Calculated properties

r2SCAN meta-GGA run on AlPtRuSc (F-43m) finished: DOS at the Fermi level = 0.081 per eV per atom